Q: What does r²SCAN+D4 give for Al2 As3 Na6 P1 in Cm?
A: The cell volume is 559.3 Å³ and the number of formula units Z is 2.

Task: estimate the SevenNet-l3i5 (machine-learned potential) result for Al1 Cu1 in Pm-3m.
Answer: unit cell volume (2 atoms) 26.63 Å³

Q: What does vdW-DF-C09 give for ferroelectric orthorhombic HfO$_2$?
A: The unit cell volume (12 atoms) is 131.9 Å³ and the volume per atom is 10.99 Å³.

Q: What does r2SCAN meta-GGA give for As2 Ni4 Y1 in P4$_2$/mnm?
A: The unit cell volume is 194.3 Å³, the number of atoms in the cell is 14 and the volume per atom is 13.88 Å³.

Task: estimate the PET-OMAD-S (machine-learned potential) result for Ag2SiSTe2 in Cmc21.
Answer: volume of the unit cell (24 atoms) 619.8 Å³

Q: What does r2SCAN meta-GGA give for Lu1 Rh1 in Pm-3m?
A: The unit cell volume (2 atoms) is 37.02 Å³.

Q: What does DFT (PBEsol) give for Hf1 N2 Ti1 in P4/mmm?
A: The volume of the unit cell is 41.87 Å³ and the number of formula units Z is 1.

Q: What does r²SCAN+U give for Ni1 O5 Sc2 in C2/m?
A: The unit cell volume (Z = 4) is 343.7 Å³.